Computed values

BaCu₄As₂ [R3̄m] / rev-vdW-DF2 / unit cell volume (hexagonal axes, Z = 3): 376.9 Å³
NiPtRu₆ [P4/nmm] / SevenNet-0 (machine-learned potential) / unit cell volume: 222.5 Å³ / number of formula units Z: 2 / volume per atom: 13.91 Å³
Sr₂LaCoO₅ [Pmma] / r2SCAN+U / unit cell volume: 1013 Å³ / number of formula units Z: 8 / volume per atom: 14.07 Å³
MgGa₂ [P6₃/mmc] / PET-OMAD-S (machine-learned potential) / unit cell volume (6 atoms): 110.1 Å³
SrCaHf₂O₆ [P4/mmm] / PBE / unit cell volume: 141.1 Å³ / number of atoms in the cell: 10 / volume per atom: 14.11 Å³
SiTe [Cmc2₁] / optB86b-vdW / unit cell volume (Z = 4): 225.5 Å³
Mo [Im-3m] / PBE / unit cell volume: 31.72 Å³ / number of atoms in the cell: 2
NdTiO3Cl [C2/m] / HSE06 / unit cell volume: 382.8 Å³ / number of formula units Z: 4
Zn₂Cd₂SSe₂Te [Amm2] / r2SCAN / unit cell volume: 420.1 Å³ / number of formula units Z: 2
CsBS4 [P4/ncc] / r2SCAN+rVV10 / unit cell volume: 585.4 Å³ / number of formula units Z: 4 / volume per atom: 24.39 Å³
Ir₇Al [Fm3̄m] / PBEsol / unit cell volume (32 atoms): 447.7 Å³
Cl [I4̄3m] / r2SCAN+D3(BJ) / unit cell volume: 729.5 Å³ / number of atoms in the cell: 16
Nb2VAlB8 [P6/mmm] / r2SCAN / unit cell volume: 104.3 Å³ / number of atoms in the cell: 12
Ti4TaN5 [Immm] / vdW-DF2 / unit cell volume: 209.7 Å³ / number of atoms in the cell: 20 / volume per atom: 10.49 Å³
Tm5Si3C [P63/mcm] / r2SCAN / unit cell volume: 374.9 Å³ / number of atoms in the cell: 18 / volume per atom: 20.83 Å³
Ni2BiS [P4/nmm] / r2SCAN / unit cell volume (8 atoms): 137.4 Å³
RhNiSi₄ [R3̄m] / LDA / unit cell volume (hexagonal axes, Z = 3): 246.6 Å³
Hf2CoNi [Amm2] / PBEsol / unit cell volume (8 atoms): 123.1 Å³
Ru [Fm-3m] / PET-OMat-S (machine-learned potential) / unit cell volume: 55.29 Å³ / number of atoms in the cell: 4
Pt3Se2S6 [P1] / MACE-MPA-0 (machine-learned potential) / unit cell volume (11 atoms): 206.9 Å³
TaMo3 [Fm-3m] / r2SCAN / unit cell volume (16 atoms): 257.9 Å³
NaCl-type SnS / AM05 / unit cell volume: 189.7 Å³ / number of formula units Z: 4
Mg₁₅BeSi₁₆As₃₂ [P4̄] / r2SCANh / unit cell volume: 1471 Å³ / number of atoms in the cell: 64
LaYCo₂O₆ [R32] / CHGNet 0.3.0 (machine-learned potential) / unit cell volume (hexagonal axes): 341.1 Å³ / number of formula units Z: 3 / volume per atom: 11.37 Å³
AgCa₂AlTe₄ [I4̄2m] / HSE06 / unit cell volume: 599.7 Å³ / number of atoms in the cell: 16
NaZnP [P4/nmm] / r2SCAN / unit cell volume (6 atoms): 111.5 Å³
Hf₃Cr₂InGa₅ [Pmmn] / PBE / unit cell volume (Z = 2): 373.1 Å³
NaCrO2 [C2/m] / PBEsol / unit cell volume: 79.96 Å³ / number of atoms in the cell: 8 / volume per atom: 9.995 Å³
BaLuMn₂O₆ [P4/mmm] / PBEsol+U / unit cell volume (Z = 1): 111.0 Å³
TaSi [P6₃/mmc] / PBE / unit cell volume (4 atoms): 83.69 Å³ / volume per atom: 20.92 Å³
CuPO2H2 [C2/m] / PBE+D3(BJ) / unit cell volume: 274.0 Å³ / number of atoms in the cell: 24
RbNiF₃ [Pm3̄m] / LDA / unit cell volume (Z = 1): 61.97 Å³